| crystal | symmetry | functional | result |
|---|---|---|---|
| BaRhBi3 | I4mm | r²SCAN+rVV10 | E_above_hull 71 meV/atom; E_coh per atom 3.66 eV/atom; total density of states (TDOS) at E_F 0.61 per eV per atom; unrenormalized Sommerfeld coefficient γ_0 7.20 mJ/(mol K²); ρ_calc 9.72 g cm⁻³; ΔE_f with SOC -0.487 eV/atom |
| Mg6Rh2Ag | P4_2/mnm | r2SCAN | E_above_hull 44 meV/atom; E_coh per atom 2.97 eV/atom; total density of states (TDOS) at E_F 0.41 per eV per atom; unrenormalized Sommerfeld coefficient γ_0 8.73 mJ/(mol K²); ρ_calc 4.89 g cm⁻³ |
| TiAgAu2 | P4/mmm | r2SCAN | E_above_hull 68 meV/atom; E_coh per atom 3.90 eV/atom; total density of states (TDOS) at E_F 0.53 per eV per atom; unrenormalized Sommerfeld coefficient γ_0 5.00 mJ/(mol K²); ρ_calc 13.25 g cm⁻³; ΔE_f with SOC -0.315 eV/atom |
| Co4Ga3Sn | R-3m | r2SCAN | E_above_hull 96 meV/atom; E_coh per atom 3.88 eV/atom; total density of states (TDOS) at E_F 0.28 per eV per atom; unrenormalized Sommerfeld coefficient γ_0 5.28 mJ/(mol K²); ρ_calc 9.29 g cm⁻³; ΔE_f with SOC -0.046 eV/atom |